Calculated properties

orthorhombic Be8 Sn1 Te10 in P2221, No. 17 by r²SCAN+rVV10, harmonic → upper-to-lower edge frequency ratio of the lowest phonon band gap (r2SCAN, 1 if no gap) 1.12, r2SCAN zero-point vibrational energy 46.6 meV/atom, S_vib(298 K, r2SCAN) 566 J/(mol K)
monoclinic Bi2 Mo1 O6 in P21, No. 4 by r²SCAN+rVV10, harmonic → upper-to-lower edge frequency ratio of the lowest phonon band gap (r2SCAN, 1 if no gap) 1.12, r2SCAN zero-point vibrational energy 58.6 meV/atom, S_vib(298 K, r2SCAN) 231.3 J/(mol K)
orthorhombic Ba1 Bi2 O9 Ta2 in Fmm2, No. 42 by r²SCAN, harmonic → upper-to-lower edge frequency ratio of the lowest phonon band gap (r2SCAN, 1 if no gap) 1.01, r2SCAN zero-point vibrational energy 57.5 meV/atom, S_vib(298 K, r2SCAN) 342 J/(mol K)
cubic Co1 Mn3 N4 in Pm-3m, No. 221 by r²SCAN, harmonic → upper-to-lower edge frequency ratio of the lowest phonon band gap (r2SCAN, 1 if no gap) 1, r2SCAN zero-point vibrational energy 59.2 meV/atom, S_vib(298 K, r2SCAN) 149.6 J/(mol K), r2SCAN harmonic volumetric specific heat at 298 K 3.84 MJ/(m³·K)
rhombohedral Al3 V1 Zr2 in R-3m, No. 166 by r²SCAN, harmonic → upper-to-lower edge frequency ratio of the lowest phonon band gap (r2SCAN, 1 if no gap) 1, r2SCAN zero-point vibrational energy 42.3 meV/atom, S_vib(298 K, r2SCAN) 155.4 J/(mol K)
β-Li2BeSiO4, element: Li by r²SCAN+rVV10, harmonic → upper-to-lower edge frequency ratio of the lowest phonon band gap (r2SCAN, 1 if no gap) 1.1, r2SCAN zero-point vibrational energy 98.9 meV/atom, S_vib(298 K, r2SCAN) 85.6 J/(mol K), centroid of the Li-projected phonon DOS calculated with r2SCAN 442 1/cm, Li-sublattice mean force constant at the r2SCAN level 85 N/m, RMS displacement of Li along one axis at 0 K (r2SCAN) 0.0776 Å
SrHfN2 in P4/nmm by r²SCAN, harmonic → upper-to-lower edge frequency ratio of the lowest phonon band gap (r2SCAN, 1 if no gap) 1, r2SCAN zero-point vibrational energy 56.2 meV/atom, S_vib(298 K, r2SCAN) 100.8 J/(mol K)
rhombohedral Cd3 Cu2 P10 in R3m, No. 160 by r²SCAN, harmonic → upper-to-lower edge frequency ratio of the lowest phonon band gap (r2SCAN, 1 if no gap) 1.1, r2SCAN zero-point vibrational energy 46.6 meV/atom, S_vib(298 K, r2SCAN) 408 J/(mol K)
cubic Bi1 Mg3 N1 in Pm-3m, No. 221 by r²SCAN, harmonic → upper-to-lower edge frequency ratio of the lowest phonon band gap (r2SCAN, 1 if no gap) 1.26, r2SCAN zero-point vibrational energy 44.7 meV/atom, S_vib(298 K, r2SCAN) 133.5 J/(mol K)
monoclinic S2 Sc3 Se2 in C2/m, No. 12 by r²SCAN+rVV10, harmonic → upper-to-lower edge frequency ratio of the lowest phonon band gap (r2SCAN, 1 if no gap) 1.04, r2SCAN zero-point vibrational energy 37.5 meV/atom, S_vib(298 K, r2SCAN) 201.6 J/(mol K)
Ti3O4 in I4/mmm by r²SCAN, harmonic → upper-to-lower edge frequency ratio of the lowest phonon band gap (r2SCAN, 1 if no gap) 1.15, r2SCAN zero-point vibrational energy 68.9 meV/atom, S_vib(298 K, r2SCAN) 114.8 J/(mol K)
monoclinic Ca3 Mo1 O6 in P21/c, No. 14 by r²SCAN, harmonic → upper-to-lower edge frequency ratio of the lowest phonon band gap (r2SCAN, 1 if no gap) 1.06, r2SCAN zero-point vibrational energy 62.2 meV/atom, S_vib(298 K, r2SCAN) 203 J/(mol K)
delafossite LaCuO2 by r²SCAN, harmonic → upper-to-lower edge frequency ratio of the lowest phonon band gap (r2SCAN, 1 if no gap) 1.37, r2SCAN zero-point vibrational energy 49.9 meV/atom, S_vib(298 K, r2SCAN) 110.8 J/(mol K)
trigonal Be10 N2 O7 in P3m1, No. 156 by r²SCAN, harmonic → upper-to-lower edge frequency ratio of the lowest phonon band gap (r2SCAN, 1 if no gap) 1, r2SCAN zero-point vibrational energy 117.2 meV/atom, S_vib(298 K, r2SCAN) 129 J/(mol K)
rhombohedral As1 N3 Th3 in R3m, No. 160 by r²SCAN, harmonic → upper-to-lower edge frequency ratio of the lowest phonon band gap (r2SCAN, 1 if no gap) 1.06, r2SCAN zero-point vibrational energy 45.0 meV/atom, S_vib(298 K, r2SCAN) 200.2 J/(mol K)
cubic Pt7 Sc1 in Fm-3m, No. 225 by r²SCAN, harmonic → upper-to-lower edge frequency ratio of the lowest phonon band gap (r2SCAN, 1 if no gap) 1.15, r2SCAN zero-point vibrational energy 23.6 meV/atom, S_vib(298 K, r2SCAN) 317.6 J/(mol K)
NbGe in Pnma by r²SCAN, harmonic → upper-to-lower edge frequency ratio of the lowest phonon band gap (r2SCAN, 1 if no gap) 1.04, r2SCAN zero-point vibrational energy 29.5 meV/atom, S_vib(298 K, r2SCAN) 68.0 J/(mol K)
Y4In2O in I4/mmm, element: O by r²SCAN, harmonic → upper-to-lower edge frequency ratio of the lowest phonon band gap (r2SCAN, 1 if no gap) 1.49, r2SCAN zero-point vibrational energy 27.6 meV/atom, S_vib(298 K, r2SCAN) 269.5 J/(mol K), centroid of the O-projected phonon DOS calculated with r2SCAN 318 1/cm, O-sublattice mean force constant at the r2SCAN level 115 N/m, RMS displacement of O along one axis at 0 K (r2SCAN) 0.0832 Å
trigonal Hf3 Nd3 O14 Pb1 Sb1 in P3121, No. 152, element: Pb by r²SCAN, harmonic → upper-to-lower edge frequency ratio of the lowest phonon band gap (r2SCAN, 1 if no gap) 1.02, r2SCAN zero-point vibrational energy 59.1 meV/atom, S_vib(298 K, r2SCAN) 515 J/(mol K), centroid of the Pb-projected phonon DOS calculated with r2SCAN 75 1/cm, Pb-sublattice mean force constant at the r2SCAN level 102 N/m, RMS displacement of Pb along one axis at 0 K (r2SCAN) 0.0378 Å
monoclinic Lu1 O1 Se1 in C2/m, No. 12, element: Se by r²SCAN, harmonic → upper-to-lower edge frequency ratio of the lowest phonon band gap (r2SCAN, 1 if no gap) 1.32, r2SCAN zero-point vibrational energy 42.3 meV/atom, S_vib(298 K, r2SCAN) 87.3 J/(mol K), centroid of the Se-projected phonon DOS calculated with r2SCAN 162 1/cm, Se-sublattice mean force constant at the r2SCAN level 146 N/m, RMS displacement of Se along one axis at 0 K (r2SCAN) 0.0399 Å
Li4Cu3Ge2C6 in P321 by r²SCAN, harmonic → upper-to-lower edge frequency ratio of the lowest phonon band gap (r2SCAN, 1 if no gap) 1, r2SCAN zero-point vibrational energy 91.8 meV/atom, S_vib(298 K, r2SCAN) 322 J/(mol K)
gittinsite (CaZrSi2O7), element: Ca by r²SCAN, harmonic → upper-to-lower edge frequency ratio of the lowest phonon band gap (r2SCAN, 1 if no gap) 1.03, r2SCAN zero-point vibrational energy 85.8 meV/atom, S_vib(298 K, r2SCAN) 176 J/(mol K), centroid of the Ca-projected phonon DOS calculated with r2SCAN 215 1/cm, Ca-sublattice mean force constant at the r2SCAN level 143 N/m, RMS displacement of Ca along one axis at 0 K (r2SCAN) 0.0518 Å
Ti3Ru2OsP3 in Amm2 by r²SCAN+rVV10, harmonic → upper-to-lower edge frequency ratio of the lowest phonon band gap (r2SCAN, 1 if no gap) 1.09, r2SCAN zero-point vibrational energy 43.6 meV/atom, S_vib(298 K, r2SCAN) 240.3 J/(mol K)
orthorhombic Te1 Zr2 in Pnma, No. 62, element: Te by r²SCAN, harmonic → upper-to-lower edge frequency ratio of the lowest phonon band gap (r2SCAN, 1 if no gap) 1, r2SCAN zero-point vibrational energy 27.3 meV/atom, S_vib(298 K, r2SCAN) 106.8 J/(mol K), centroid of the Te-projected phonon DOS calculated with r2SCAN 140 1/cm, Te-sublattice mean force constant at the r2SCAN level 168 N/m, RMS displacement of Te along one axis at 0 K (r2SCAN) 0.0334 Å
triclinic Al1 Ge1 in P-1, No. 2 by r²SCAN, harmonic → upper-to-lower edge frequency ratio of the lowest phonon band gap (r2SCAN, 1 if no gap) 1.21, r2SCAN zero-point vibrational energy 37.7 meV/atom, S_vib(298 K, r2SCAN) 62.6 J/(mol K)
trigonal Ca1 H6 Mg2 in P-31m, No. 162 by r²SCAN, harmonic → upper-to-lower edge frequency ratio of the lowest phonon band gap (r2SCAN, 1 if no gap) 1.21, r2SCAN zero-point vibrational energy 132.7 meV/atom, S_vib(298 K, r2SCAN) 105.3 J/(mol K)
tetragonal La1 Te4 Tl1 in P4/nbm, No. 125 by r²SCAN+rVV10, harmonic → upper-to-lower edge frequency ratio of the lowest phonon band gap (r2SCAN, 1 if no gap) 1.09, r2SCAN zero-point vibrational energy 15.8 meV/atom, S_vib(298 K, r2SCAN) 306.6 J/(mol K)
tetragonal Ba3 O5 Si1 in I4/mcm, No. 140 by r²SCAN, harmonic → upper-to-lower edge frequency ratio of the lowest phonon band gap (r2SCAN, 1 if no gap) 1.17, r2SCAN zero-point vibrational energy 57.1 meV/atom, S_vib(298 K, r2SCAN) 248.4 J/(mol K)
Ti3NbN4 in I4/mmm by r²SCAN, harmonic → upper-to-lower edge frequency ratio of the lowest phonon band gap (r2SCAN, 1 if no gap) 1.73, r2SCAN zero-point vibrational energy 68.3 meV/atom, S_vib(298 K, r2SCAN) 137.6 J/(mol K)
pyrochlore Cd2Ta2O7 by r²SCAN, harmonic → upper-to-lower edge frequency ratio of the lowest phonon band gap (r2SCAN, 1 if no gap) 1.02, r2SCAN zero-point vibrational energy 58.7 meV/atom, S_vib(298 K, r2SCAN) 274 J/(mol K)
tetragonal Ba3 In2 O6 in I4/mmm, No. 139 by r²SCAN, harmonic → upper-to-lower edge frequency ratio of the lowest phonon band gap (r2SCAN, 1 if no gap) 1, r2SCAN zero-point vibrational energy 43.8 meV/atom, S_vib(298 K, r2SCAN) 324 J/(mol K)
orthorhombic Au1 In2 Na1 in Cmcm, No. 63 by r²SCAN, harmonic → upper-to-lower edge frequency ratio of the lowest phonon band gap (r2SCAN, 1 if no gap) 1.11, r2SCAN zero-point vibrational energy 19.4 meV/atom, S_vib(298 K, r2SCAN) 179.2 J/(mol K)